DFT results

Task: estimate the r2SCAN meta-GGA result for Ge_{Ti} in amorphous O0.6667Ti0.3333 (mean over sites, Fermi level at the valence band's top, against Ge and ω-Ti) (remark: the same calculation in HSE06 failed its lab check; a learned potential made the glass).
Answer: E_f (q = +1) 4.42 eV, E_f (q = 0) 4.85 eV, E_f (q = -1) 7.74 eV and E_f (q = -2) 10.94 eV

Q: What does r2SCAN meta-GGA give for Zn_{Si} in amorphous O0.6667Si0.3333 (mean over sites, Fermi level at the valence band's top, against hcp Zn and Si) (remark: the same calculation in HSE06 failed its lab check; a learned potential made the glass)?
A: The E_f (q = 0) is 8.30 eV, the E_f (q = -1) is 10.36 eV and the E_f (q = -2) is 13.55 eV.